| Formula | Space group | Method | Remark | Result |
|---|---|---|---|---|
| scandium diboride/silicon (111) interface | - | DFT (r2SCAN) | - | specific interfacial energy 1.20 J m-2 |
| P6/mmm TaB2(10-12) on Pn-3m Ag2O(110) | - | r2SCAN+rVV10 with HSE06 band edges | this method failed a lab check: a barrier's change between two metals on one substrate | Ec − EF at the interface 0.148 eV; EF − Ev at the interface 0.883 eV |
| SrAg6Al2 | P4/mmm, tetragonal | DFT (r2SCAN) | - | Sr 4d projected DOS at the Fermi level (states/eV per Sr atom) 0.51; Ag 4d projected DOS at the Fermi level (states/eV per Ag atom) 0.047; Al 3p projected DOS at the Fermi level (states/eV per Al atom) 0.66 |
| Na2Ca3HfO6 | C2/m, monoclinic | hybrid DFT (HSE06) | - | theoretical VBM–CBM gap 5.7 eV |
| Sr2Ni4InSn3 | P-4m2 | DFT (r2SCAN) | - | Re εr at 633 nm wavelength -7.0; ε″(633 nm) 11 |
| BaYNiTe3 | C2/m | r2SCAN+rVV10 | - | principal component of the electric field gradient at the barium site 2.77 ×10²¹ V/m²; quadrupole asymmetry parameter for barium 0.76; Ba quadrupolar coupling magnitude 15.8 MHz; frequency of the uppermost Ba NQR line 8.63 MHz; principal component of the electric field gradient at the nickel site 12.0 ×10²¹ V/m²; quadrupole asymmetry parameter for nickel 0.13 |
| P63mc zinc sulfide (10-10) [4H polytype] on top of Pbca zinc monoantimonide (001) | - | r2SCAN+rVV10 | - | work per unit area to separate the interface into two free surfaces 0.502 J m-2; shortest distance across the interface 2.40 Å; interface dipole potential 0.126 eV |
| Ni7Pt | Fm-3m, cubic | DFT (r2SCAN) | - | bare plasma frequency ωpl 6.18 eV; root-mean-square Fermi velocity 3.91 ×10⁵ m/s; λ × ρ0 6.28 ×10⁻¹⁶ Ω m²; charge-current spin polarization Pj 23 % |
| InSnTe2 | P4/mmm, tetragonal | DFT (LDA) | doubtful: it includes the strain energy of another functional's geometry | E_form -0.3 eV/atom |
| La2NiCu2 | C2/m, monoclinic | DFT (r2SCAN) | - | occupation n_5d per La atom 2.4; centroid of the occupied La 5d PDOS (EF = 0) -2.08 eV; occupation n_4f per La atom 0.2; centroid of the occupied La 4f PDOS (EF = 0) -1.80 eV; occupation n_3d per Ni atom 8.9; centroid of the occupied Ni 3d PDOS (EF = 0) -1.75 eV |
| LaPtAu2 | I4/mmm, tetragonal | DFT (LDA) | - | mean density of states in a window of roughly ±0.2 eV centred on EF 0.411 states/eV per atom; mean magnitude of the group velocity on the Fermi surface 5.049 10⁵ m/s |
| CoIn2Te4 | I-42m | hybrid DFT (HSE06) | - | theoretical lowest direct bandgap 1.73 eV; theoretical band gap with SOC 1.42 eV |
| Zr3TiMo2N6 | P-1, triclinic | hybrid DFT (HSE06) | - | mean density of states in a window of roughly ±0.4 eV centred on EF 0.277 states/eV per atom |
| Cd2Cl3Br | Pmm2 | rVV10 | - | minimum optical phonon frequency ω_min at the Γ point (imaginary modes negative) 39.65 cm⁻¹ |
| CdZn7Te8 | R3m, rhombohedral | Stillinger-Weber (force field) | - | minimum optical phonon frequency ω_min at the Γ point (imaginary modes negative) 20.11 cm⁻¹ |
| SrGaP | P3m1, trigonal | BEEF-vdW | - | hole effective mass (harmonic mean over directions) 0.329 m_0; Voigt–Reuss–Hill shear modulus 25.42 GPa; VRH-averaged elastic modulus E 62.82 GPa; C11 76.16 GPa; C12 21.75 GPa |